Calculated properties

Nb3Pd2Se2S4 (space group R3m) | DFT (r2SCAN) | cell volume V (hexagonal axes): 598.6 Å³ | number of atoms in the cell: 33
PdPtNi4B2 (space group Amm2) | r²SCAN+rVV10 | unit cell volume (16 atoms): 163.7 Å³
Cd6BeS3Te4 (space group R3m) | DFT (r2SCAN) | unit-cell volume (hexagonal axes): 1220 Å³ | number of formula units Z: 3
silver tin antimonide AgSn5Sb4 (space group I4/mmm) | DFT-PBEsol | unit cell volume: 543.2 Å³ | number of atoms in the cell: 20 | volume per atom: 27.16 Å³
tin platinum sulfide SnPtS4 (space group Imma) | DFT (r2SCAN) | unit cell volume: 533.7 Å³ | number of atoms in the cell: 24
WMoSe2Te2 (space group P-6m2) | MACE-MPA-0+D3(BJ) (machine-learned potential) | unit cell volume: 134.2 Å³ | number of formula units Z: 1
magnesium aluminum gallium oxide Mg2Al3GaO8 (space group Cm) | MACE-MPA-0+D3(BJ) (machine-learned potential) | volume of the unit cell: 247.4 Å³ | number of formula units Z: 2 | volume per atom: 8.836 Å³
copper cobalt oxide Cu3Co3O8 (space group R-3m) | r²SCAN+U | conventional cell volume (hexagonal axes, 42 atoms): 415.0 Å³
TaNbCTe2 (space group C2/m) | rVV10 | volume of the unit cell (Z = 4): 415.0 Å³
calcium aluminum fluoride Ca2AlF8 (space group C2/m) | hybrid DFT (HSE06) | cell volume V (Z = 2): 285.1 Å³
monoclinic BiMnO3 (space group C2/c) | vdW-DF3-opt2 | unit cell volume: 484.0 Å³ | number of formula units Z: 8
lanthanum indium telluride La4InTe3 (space group I4/mmm) | r²SCAN+rVV10 | unit cell volume (16 atoms): 546.9 Å³ | volume per atom: 34.18 Å³